Computed values

formula	space group	theory	result
CoNiSi<sub>4</sub>	P4/mmm	PBE	unit cell volume (6 atoms) 78.02 Å³; volume per atom 13.00 Å³
TaNO	C2/m	LDA	volume of the unit cell 315.0 Å³; number of formula units Z 8; volume per atom 13.12 Å³